Computed values

According to r2SCAN, SiS2-type BeCl2 has a wavenumber of the most intense Raman band in the region above 50 cm⁻¹ of 335 cm⁻¹, a Raman scattering efficiency of the strongest peak above 50 cm⁻¹ of 57.7 10⁻⁹ per cm and steradian, a total Raman dS/dΩ (non-LO modes with ω > 50 cm⁻¹) of 116.6 10⁻⁹ per cm and steradian, an integrated intensity of the dominant Raman line normalised to the sum over all lines above 50 cm⁻¹ (LO lines excluded) of 50 % and a highest zone-centre vibrational wavenumber excluding the longitudinal-optical (LO) shift of 692 cm⁻¹.

At the PBEsol level, MgSiH6 (space group #148) shows a wavenumber of the most intense Raman band in the region above 50 cm⁻¹ of 723 cm⁻¹, a Raman scattering efficiency of the strongest peak above 50 cm⁻¹ of 2570.6 10⁻⁹ per cm and steradian, a total Raman dS/dΩ (non-LO modes with ω > 50 cm⁻¹) of 5931.6 10⁻⁹ per cm and steradian, an integrated intensity of the dominant Raman line normalised to the sum over all lines above 50 cm⁻¹ (LO lines excluded) of 43 % and a highest zone-centre vibrational wavenumber excluding the longitudinal-optical (LO) shift of 1959 cm⁻¹.

At the r2SCAN+rVV10 level, Zn2(OH)4·3H2O (space group #5) shows a wavenumber of the most intense Raman band in the region above 50 cm⁻¹ of 2965 cm⁻¹, a Raman scattering efficiency of the strongest peak above 50 cm⁻¹ of 84.4 10⁻⁹ per cm and steradian, a total Raman dS/dΩ (non-LO modes with ω > 50 cm⁻¹) of 300.8 10⁻⁹ per cm and steradian, an integrated intensity of the dominant Raman line normalised to the sum over all lines above 50 cm⁻¹ (LO lines excluded) of 28 % and a highest zone-centre vibrational wavenumber excluding the longitudinal-optical (LO) shift of 3756 cm⁻¹.